Calculated properties

At the r2SCAN+U level, V3GaZn2O8 (space group R-3) shows a net moment per formula unit of 0.00 μB.
According to r2SCAN+rVV10, TaInF8 (space group P-3c1) has a net moment of 0.00 μB/formula unit.
At the PBEsol level, honeycomb sodium iridate shows a magnetic moment per formula unit of 0.99 μB.
According to AM05, manganese monoboride (MnB) (space group I41/amd) has a total magnetization of 1.73 μB per formula unit.
According to revPBE, L12 PdFe3 has a magnetic moment per formula unit of 8.56 μB.
At the PBE level, PtCaSi (space group P213) shows a total magnetic moment of 0.00 μB per formula unit.
According to SCAN, Fe3GeS4O (space group P-6m2) (remark: another spin order may be lower) has a total spin moment per formula unit of 11.96 μB.
At the r2SCAN level, AgCs2F6 (space group I4/mmm) (remark: the magnetic order is undecided) shows a total magnetic moment per formula unit of 0.00 μB.
According to r2SCAN, Mn2RhPb (space group I-4m2) has a net magnetic moment of 0.00 μB per formula unit.
According to r2SCAN, AlPtTi6N2 (space group Fm-3m) has a total magnetic moment of 1.48 μB per formula unit.
According to LDA, PtCo (space group Pm-3m) (remark: another spin order may be lower) has a magnetic moment of 2.03 μB per formula unit.
At the r2SCAN level, Ga3ScO6 (space group Ia-3) shows a net magnetic moment of 0.00 μB per formula unit.
According to r2SCAN, SrAl2Sb2O7 (space group R-3) has a magnetic moment of 0.00 μB per formula unit.
At the PBEsol+SOC level, Fe7Mn (space group Fm-3m) shows a magnetic moment per formula unit of 21.58 μB.
According to r2SCAN, GaGe2 (space group I41/amd) has a magnetic moment per formula unit of 0.00 μB.
At the HSE06 level, Fe6SiC2F6 (space group P-31m) (remark: another spin order may be lower) shows a total spin moment per formula unit of 20.00 μB.